First-principles data

CdCl2 (R-3m), sheet, 1 layer | DFT (LDA) | cleavage energy E$_{cl}$ 0.22 J/m^2
3R-NbSe$_{2}$ (R3m), 2D sheet, 2L | PBE+D3(BJ) | cleavage energy E$_{cl}$ 0.62 J/m^2
monoclinic Sn$_{2}$SSe$_{2}$Te (Pm), 2D sheet, layer number N = 1 | r²SCAN+D3(BJ) | cleavage energy E$_{cl}$ 0.28 J/m^2
4H-SnS2 (P63mc), sheet, 4 layers | PBE+D3(BJ) | cleavage energy E$_{cl}$ 0.33 J/m^2